First-principles data

Task: estimate the rigid-ion Morse (force field) result for NiSnO3 [R-3].
Answer: volume of the conventional unit cell (hexagonal axes) 337.6 Å³ and number of formula units Z 6

Task: estimate the PBEsol result for Ca2AsCl [P3m1].
Answer: volume of the conventional unit cell 116.4 Å³, number of formula units Z 1 and volume per atom 29.11 Å³

Task: estimate the r2SCAN result for Nb3Hf2Ta3C8 [P2/m].
Answer: volume of the conventional unit cell 183.3 Å³ and number of formula units Z 1

Task: estimate the SevenNet-l3i5 (machine-learned potential) result for alpha-quartz SiO₂ [P3₂21, No. 154].
Answer: volume of the conventional unit cell (Z = 3) 120.7 Å³ and volume per atom 13.42 Å³

Q: What does BLYP give for NaLaPb2O6 [I-42m]?
A: The volume of the conventional unit cell is 322.6 Å³ and the number of atoms in the cell is 20.

Q: What does PBEsol give for tetragonal Gd2 In1 Ni2 [P4/mbm, No. 127]?
A: The volume of the conventional unit cell (10 atoms) is 194.9 Å³ and the volume per atom is 19.49 Å³.

Task: estimate the PET-OMat-S (machine-learned potential) result for tetragonal Bi2 Hg1 Sn1 [P4/mmm, No. 123].
Answer: volume of the conventional unit cell (Z = 1) 121.5 Å³ and volume per atom 30.37 Å³

Q: What does r2SCAN give for CsCl-type AuLi [Pm-3m, No. 221]?
A: The volume of the conventional unit cell (Z = 1) is 29.95 Å³ and the volume per atom is 14.98 Å³.

Q: What does r2SCAN give for hexagonal Mg5 Sr1 [P6/mmm, No. 191]?
A: The volume of the conventional unit cell (6 atoms) is 166.8 Å³.

Q: What does PBE give for LiSiBO4 [I-4]?
A: The volume of the conventional unit cell (14 atoms) is 135.9 Å³ and the volume per atom is 9.710 Å³.

Q: What does HSE06 give for tetragonal Ca1 Ga3 La2 [P4/mmm, No. 123]?
A: The volume of the conventional unit cell (6 atoms) is 157.2 Å³.

Task: estimate the optB86b-vdW result for trigonal As2 Te2 W1 [P3m1, No. 156].
Answer: volume of the conventional unit cell 128.3 Å³ and number of formula units Z 1

Task: estimate the r2SCAN+rVV10 result for monoclinic Cd1 Cs1 Se1 Te2 Tl1 [Cc, No. 9].
Answer: volume of the conventional unit cell 3664 Å³, number of atoms in the cell 96 and volume per atom 38.17 Å³

Q: What does HSE06 give for tetragonal Ge1 In1 Mn2 [I4mm, No. 107] (remark: doubtful: it relaxed to a cell whose proportions differ from the given one's by over 8%)?
A: The volume of the conventional unit cell is 154.5 Å³ and the number of atoms in the cell is 8.

Q: What does PET-MAD-S 1.6 (machine-learned potential) give for Y4ScInN6 [Pm]?
A: The volume of the conventional unit cell is 166.4 Å³, the number of formula units Z is 1 and the volume per atom is 13.87 Å³.

Q: What does PBEsol give for monoclinic Al2 Se3 [C2/c, No. 15]?
A: The volume of the conventional unit cell (20 atoms) is 419.6 Å³ and the volume per atom is 20.98 Å³.

Task: estimate the r2SCAN+rVV10 result for orthorhombic Al2 C4 O1 Si3 [Cmc2₁, No. 36].
Answer: volume of the conventional unit cell (40 atoms) 424.4 Å³

Task: estimate the PBE result for CaHI [P63/mmc].
Answer: volume of the conventional unit cell (6 atoms) 136.0 Å³

Q: What does MACE-MPA-0+D3(BJ) (machine-learned potential) give for tetragonal LiYO₂ [I4₁/amd, No. 141] (remark: doubtful: it relaxed to a cell whose proportions differ from the given one's by over 8%)?
A: The volume of the conventional unit cell (16 atoms) is 197.9 Å³.

Q: What does r2SCAN+rVV10 give for ZrSnSe4 [Cmc21]?
A: The volume of the conventional unit cell is 637.4 Å³ and the number of formula units Z is 4.

Task: estimate the PBE result for cubic RbSnI₃.
Answer: volume of the conventional unit cell (Z = 1) 245.0 Å³

Q: What does MACE-MPA-0 (machine-learned potential) give for MnFePtAl [F-43m]?
A: The volume of the conventional unit cell (16 atoms) is 216.7 Å³ and the volume per atom is 13.54 Å³.

Q: What does optB88-vdW give for trigonal Mo1 Re1 S2 Se2 [P3m1, No. 156]?
A: The volume of the conventional unit cell is 117.3 Å³ and the number of atoms in the cell is 6.

Q: What does r2SCAN give for rhombohedral Co3 Ge4 Rh1 [R3, No. 146]?
A: The volume of the conventional unit cell (hexagonal axes, Z = 3) is 305.0 Å³.